Calculated properties

Task: estimate the r2SCAN+rVV10 result for NiCoTe2 [Ibam].
Answer: computed band gap 0.00 eV